First-principles data

Al5P2AsBi2 (I-4m2) by PET-MAD-S 1.6 (machine-learned potential) -> elastic stiffness coefficient c44 45.11 GPa, νH 0.261, aggregate compressional wave velocity VP 4.865 km/s, polycrystalline shear wave velocity 2.766 km/s, elastic Debye temperature θD 312.1 K